Simulation summary

Ga7As6Sb [R3m, no. 160] by PBEsol → conventional cell volume (hexagonal axes, Z = 3) 987.4 Å³
TiCuGe [Pnma, no. 62] by r2SCAN → conventional cell volume 172.4 Å³, number of formula units Z 4
CdHOBr [P63mc, no. 186] by SevenNet-0+D3(BJ) (machine-learned potential) → conventional cell volume (Z = 2) 131.9 Å³
CaZn3Bi2N6 [P1, no. 1] by r2SCANh+SOC → conventional cell volume (12 atoms) 175.6 Å³, volume per atom 14.63 Å³